CoPd3Si8 (Pm-3m)
functional: DFT-PBEsol
bulk modulus: 148 GPa

K2PrSbS4 (Cm)
functional: r2SCAN+rVV10
shear modulus: 19 GPa
Young's modulus: 49 GPa

Ru₂ZrHfP₂ (#115)
functional: PET-OMAD-S (machine-learned potential)
shear modulus (Hill average): 22.54 GPa
Young's modulus (Hill average): 64.57 GPa
elastic constant C11: 193.1 GPa
elastic constant C12: 136.4 GPa
elastic constant C13: 144.7 GPa
elastic constant C33: 188.3 GPa

Ti₂TaSiC₄ (#156), -2.4% uniaxial deformation along [0001], cell otherwise fixed
functional: DFT-r2SCAN
lowest optical phonon at the zone centre (negative if imaginary): 83.56 cm⁻¹